DFT results

Calculations on MoSbF6 (space group R-3) with DFT-LDA (remark: another spin order may be lower) yield a magnetic moment of 3.00 μB/formula unit.
Calculations on trigonal YLiTeS (space group P3m1) with r²SCAN+rVV10 yield a magnetic moment of 0.00 μB/formula unit.
Calculations on cubic MnAgNa2F6 (space group Fm-3m) with DFT (PBEsol) (remark: another spin order may be lower) yield a magnetic moment of 4.0 μB/formula unit.
With OFR2, we obtain for monoclinic FeAsO4 (space group P21/c) (remark: not the ground state) a magnetic moment of 5.00 μB/formula unit.
Calculations on Cr2GeC MAX phase with rev-vdW-DF2 (remark: in its own antiferromagnetic order) yield a magnetic moment of 0.00 μB/formula unit.
With r2SCAN meta-GGA, we obtain for GeSe2S (space group Cc) a magnetic moment of 0.00 μB/formula unit.
With r2SCAN meta-GGA, we obtain for triclinic Al5GaBa3Si2O16 (space group P1) a magnetic moment of 0.00 μB/formula unit.
Calculations on YAlH6 (space group R-3m) with r²SCAN+rVV10 yield a magnetic moment of 0.00 μB/formula unit.
With DFT (PBEsol), we obtain for orthorhombic NiCo5Si3 (space group Amm2) (remark: another spin order may be lower) a magnetic moment of 3.68 μB/formula unit.
Calculations on trigonal ZnAuLaAsP (space group P3m1) with DFT (PBE) yield a magnetic moment of 0.00 μB/formula unit.
With r²SCAN+U, we obtain for NiSO4 (space group Cmcm) a magnetic moment of 0.00 μB/formula unit.
Calculations on hexagonal GaMnNbC (space group P-6m2) with WC (remark: another spin order may be lower) yield a magnetic moment of 0.85 μB/formula unit.
Calculations on SrMnZrN3 (space group P21/m) with HISS (remark: other calculations of this phase find no net moment) yield a magnetic moment of 2.83 μB/formula unit.
With r2SCAN meta-GGA, we obtain for Mn2Al13 (space group P-1) a magnetic moment of 0.00 μB/formula unit.
With r2SCAN meta-GGA, we obtain for trigonal Ga6Ge4O15 (space group P3) a magnetic moment of 0.00 μB/formula unit.
With r²SCAN+U, we obtain for Sr2MnGe2O7 (space group P-421m) a magnetic moment of 0.00 μB/formula unit.
Calculations on cubic Tl6Tm (space group Fm-3m) with r2SCAN meta-GGA (remark: 4f moments left out) yield a magnetic moment of 0.00 μB/formula unit.
With DFT-LDA, we obtain for tetragonal TlPt6Cr (space group P4/mmm) (remark: another spin order may be lower) a magnetic moment of 2.16 μB/formula unit.
Calculations on monoclinic VS2H (space group Pm) with r2SCAN meta-GGA (remark: the magnetic order is undecided) yield a magnetic moment of 0.00 μB/formula unit.
With r2SCAN meta-GGA, we obtain for cubic CuRh (space group Pm-3m) (remark: another spin order may be lower) a magnetic moment of 1.15 μB/formula unit.
With r²SCAN+U+rVV10, we obtain for orthorhombic Cu2CaO3 (space group Cmmm) a magnetic moment of 0.00 μB/formula unit.
Calculations on rhombohedral InGa3B4O12 (space group R32) with r²SCAN+rVV10 yield a magnetic moment of 0.00 μB/formula unit.
Calculations on CaGe(BO3)2 (space group R-3) with r2SCAN meta-GGA yield a magnetic moment of 0.00 μB/formula unit.
Calculations on tetragonal TaNiO4 (space group I41md) with r2SCAN meta-GGA yield a magnetic moment of 1.00 μB/formula unit.